Simulation summary

When SnGeSi8 (Imm2) (+2% axial strain in the [001] direction) is calculated with GGA-PBEsol, the total energy per atom referenced to zero strain is 2.851 meV atom⁻¹ and the σ_uniaxial (tensile > 0) is 2.180 GPa.
We ran GGA-PBEsol on AlPtSr2 (R3m) (+2.4% (0001) biaxial strain) (remark: doubtful) and found that its total energy per atom referenced to zero strain is 8.183 meV atom⁻¹.
We ran HISS on TiMo7 (P4/mmm) (-3% biaxial strain in the (001) plane, other dimensions held) and found that its total energy per atom referenced to zero strain is 62.94 meV atom⁻¹ and its direction-averaged in-plane stress σ_ip (positive for tension) is -23.28 GPa.
We ran r²SCAN+D4 on In4As2PSb (I-4) (ε_biax = +2% in the (001) plane, all other strains zero) and found that its total energy per atom referenced to zero strain is 8.783 meV atom⁻¹ and its direction-averaged in-plane stress σ_ip (positive for tension) is 2.293 GPa.
We ran GGA-PBEsol on orthorhombic tridymite (SiO2) (C2221) (-2% (100) biaxial strain) and found that its total energy per atom referenced to zero strain is 3.148 meV atom⁻¹ and its direction-averaged in-plane stress σ_ip (positive for tension) is -1.716 GPa.
We ran GGA-PBEsol on In3Ga4P4As3 (R3m) (-4.5% biaxial strain in the (0001) plane) and found that its total energy per atom referenced to zero strain is 48.28 meV atom⁻¹ and its direction-averaged in-plane stress σ_ip (positive for tension) is -7.709 GPa.
When Zn3MgSe2Te2 (P3m1) (-1.2% (0001) biaxial strain) is calculated with GGA-PBEsol, the total energy per atom referenced to zero strain is 2.320 meV atom⁻¹ and the direction-averaged in-plane stress σ_ip (positive for tension) is -1.202 GPa.
We ran BEEF-vdW on In6AlSb7 (R3m) (-0.75% uniaxial strain along [1-100]) and found that its total energy per atom referenced to zero strain is 0.299 meV atom⁻¹ and its σ_uniaxial (tensile > 0) is -0.359 GPa.
When 36H-SiC (-2.25% (0001) biaxial strain) is calculated with MEAM (force field), the total energy per atom referenced to zero strain is 18.87 meV atom⁻¹ and the direction-averaged in-plane stress σ_ip (positive for tension) is -13.08 GPa.
We ran r²SCAN on 2H-AlCuO2 (-3% axial strain in the [1-100] direction) and found that its total energy per atom referenced to zero strain is 8.913 meV atom⁻¹ and its σ_uniaxial (tensile > 0) is -9.426 GPa.
When Zn3MgS2Se2 (R3m) (-0.5% axial strain in the [0001] direction) is calculated with r²SCAN+D3(BJ), the total energy per atom referenced to zero strain is 0.180 meV atom⁻¹ and the σ_uniaxial (tensile > 0) is -0.536 GPa.
We ran GGA-PBEsol on Sr4Sb2O (I4mm) (ε_biax = +2.4% in the (001) plane, all other strains zero) and found that its total energy per atom referenced to zero strain is 11.34 meV atom⁻¹ and its direction-averaged in-plane stress σ_ip (positive for tension) is 2.398 GPa.
When Ga5N2P2As (Imm2) (ε = +2% along [010], all other strain components zero) is calculated with r²SCAN, the total energy per atom referenced to zero strain is 4.302 meV atom⁻¹ and the σ_uniaxial (tensile > 0) is 4.076 GPa.
We ran SevenNet-0 (machine-learned potential) on Ag2LiPt9 (P-3m1) (-1.6% (0001) biaxial strain) and found that its total energy per atom referenced to zero strain is 6.636 meV atom⁻¹ and its direction-averaged in-plane stress σ_ip (positive for tension) is -4.470 GPa.
We ran GGA-PBEsol on half-Heusler SnIrNb (+1.6% (001) biaxial strain) and found that its total energy per atom referenced to zero strain is 8.008 meV atom⁻¹ and its direction-averaged in-plane stress σ_ip (positive for tension) is 4.359 GPa.
When β-Ga2O3 (C2/m) (+1.2% (100) biaxial strain) is calculated with PET-OMat-S (machine-learned potential), the total energy per atom referenced to zero strain is 2.185 meV atom⁻¹ and the direction-averaged in-plane stress σ_ip (positive for tension) is 2.574 GPa.